Simulation summary

Task: estimate the r²SCAN result for cubic TaTc3 [#221] (treated as non-magnetic).
Answer: shear modulus G 52 GPa and E-modulus 146 GPa

Task: estimate the r²SCAN result for Ni3Zn [Pm-3m].
Answer: shear modulus G 77 GPa and E-modulus 203 GPa

Task: estimate the r²SCAN+rVV10 result for CsGeBi [P63mc].
Answer: shear modulus G 15 GPa and E-modulus 37 GPa

Task: estimate the r²SCAN result for hexagonal Ta2ZnAl3 [#194].
Answer: shear modulus G 115 GPa and E-modulus 281 GPa

Q: What does r²SCAN give for cubic V2RuOs [#225]?
A: The shear modulus G is 117 GPa and the E-modulus is 307 GPa.

Task: estimate the r²SCAN result for hexagonal Rh3Sn [#194].
Answer: shear modulus G 82 GPa and E-modulus 218 GPa

Q: What does r²SCAN give for hexagonal SrGaSn [#194]?
A: The shear modulus G is 30.3 GPa and the E-modulus is 74 GPa.

Q: What does r²SCAN+rVV10 give for trigonal Ba3Tb8C4Cl14 [#147]?
A: The shear modulus G is 13.4 GPa and the E-modulus is 34.5 GPa.

Task: estimate the r²SCAN result for trigonal Pt9B [#162].
Answer: shear modulus G 32 GPa and E-modulus 92 GPa

Task: estimate the r²SCAN result for tetragonal CaYFe2Ni2Ge2Si2 [#115].
Answer: shear modulus G 56 GPa and E-modulus 143 GPa

Task: estimate the r²SCAN result for NbCoSi [Pnma].
Answer: shear modulus G 140.9 GPa and E-modulus 352 GPa

Q: What does r²SCAN+rVV10 give for tetragonal CsMgBi [#129]?
A: The shear modulus G is 11 GPa and the E-modulus is 28 GPa.

Q: What does r²SCAN+rVV10 give for tetragonal Ba2CrO3I [#129]?
A: The shear modulus G is 30.8 GPa and the E-modulus is 75.8 GPa.

Task: estimate the r²SCAN result for tetragonal LiPaN2 [#141].
Answer: shear modulus G 67.1 GPa and E-modulus 178 GPa

Task: estimate the r²SCAN result for Ir2SbAsTe2 [Pc].
Answer: shear modulus G 92.4 GPa

Q: What does r²SCAN give for rhombohedral Li2TiWO6 [#146]?
A: The shear modulus G is 70.1 GPa and the E-modulus is 177 GPa.

Q: What does r²SCAN give for tetragonal KLaMo2O8 [#82]?
A: The shear modulus G is 33 GPa and the E-modulus is 86 GPa.

Task: estimate the GGA-PBE result for hexagonal YNi3Al2 [#191].
Answer: shear modulus G 61.7 GPa and E-modulus 159 GPa

Q: What does r²SCAN give for CoInCm2O6 [P21/c]?
A: The shear modulus G is 72 GPa and the E-modulus is 191 GPa.

Task: estimate the r²SCAN result for Ti4Be3Si3 [Pmmm].
Answer: shear modulus G 99 GPa and E-modulus 241 GPa

Q: What does GGA-PBE give for hexagonal WReB [#189] (treated as non-magnetic)?
A: The shear modulus G is 157 GPa and the E-modulus is 410 GPa.

Task: estimate the r²SCAN result for tetragonal LiScHf2N4 [#119].
Answer: shear modulus G 159.7 GPa and E-modulus 384 GPa

Task: estimate the r²SCAN result for cubic BaPtSi [#198].
Answer: shear modulus G 31 GPa and E-modulus 83 GPa

Q: What does GGA-PBE give for hexagonal TiNb3S6 [#182]?
A: The shear modulus G is 66 GPa and the E-modulus is 160 GPa.

Q: What does r²SCAN give for orthorhombic VCr2B2C [#65] (treated as non-magnetic)?
A: The shear modulus G is 215 GPa and the E-modulus is 526 GPa.

Task: estimate the r²SCAN+U result for rhombohedral NiAlO2 [#166].
Answer: shear modulus G 93 GPa and E-modulus 239 GPa

Task: estimate the r²SCAN result for tetragonal NaPt6Zn4In [#139].
Answer: shear modulus G 62 GPa

Q: What does r²SCAN+rVV10 give for monoclinic NaMnCrO4 [#11]?
A: The shear modulus G is 50 GPa and the E-modulus is 127 GPa.

Q: What does r²SCAN give for Li2MoO4 [Pc] (no spin)?
A: The shear modulus G is 17 GPa and the E-modulus is 44 GPa.

Q: What does r²SCAN give for monoclinic LuMgBC2 [#8]?
A: The shear modulus G is 53 GPa and the E-modulus is 138 GPa.

Task: estimate the r²SCAN result for tetragonal Pb2BrClF2 [#99].
Answer: shear modulus G 19 GPa and E-modulus 49 GPa

Task: estimate the r²SCAN result for cubic Nb6GeSb [#200].
Answer: shear modulus G 68 GPa and E-modulus 182 GPa